crystal; symmetry; system; method; hydrogen interstitial migration energy along the most favorable pathway (HSE06) [eV]
Nd2Ti2O7; Fd-3m; ion: H, by: interstitial, directions: 1; HSE06 (on a learned potential's structures, which DFT didn't relax again where its forces were small, with any size correction from that potential's own relaxations, and in HSE06's lattice); 0.4